Calculated properties

Compound & Space group & Functional & Result \\
\hline
RbAgCuTaS4 & Ama2 & DFT-r2SCAN & cell volume (32 atoms) 847.0 Å³; volume per atom 26.47 Å³ \\
zincblende SiGe & - & DFT-PBEsol & conventional cell volume 169.9 Å³; number of formula units Z 4 \\
AuAg3In2 & Pm & DFT-PBEsol & cell volume (6 atoms) 110.8 Å³; volume per atom 18.47 Å³ \\
CoFe2S6 & P-1 & r2SCAN+rVV10 & volume of the unit cell (18 atoms) 245.5 Å³; volume per atom 13.64 Å³ \\